Simulation summary

At the PBEsol level, triclinic Al3Co3Nb2TaLi3 in P1 shows a V/N of 13 Å3/atom.
According to MACE-MPA-0 (machine-learned potential), cubic ZnMn4Hf in F-43m has a V/N of 13 Å3/atom.
At the PET-OMat-S (machine-learned potential) level, trigonal Zn3CdSe3Te in P3m1 shows a V/N of 27 Å3/atom.
According to r²SCAN, MgCdZn2S4 in R3m (-1.2% uniaxial strain along [11-20]) has a V/N of 22 Å3/atom.